Q: What does PBEsol+DMFT give for Al6Co5Pt (space group Cmmm)?
A: The Sommerfeld coefficient γ is 38.64 mJ/(mol K²).

Task: estimate the PBEsol+DMFT result for Al3CuNi (space group Imm2).
Answer: Sommerfeld coefficient γ 3.450 mJ/(mol K²)

Q: What does PBEsol+DMFT give for Ir3Co2 (space group R-3m)?
A: The Sommerfeld coefficient γ is 40.290 mJ/(mol K²).

Q: What does PBEsol+DMFT give for MoPt3Si5 (space group P3m1)?
A: The Sommerfeld coefficient γ is 10.737 mJ/(mol K²).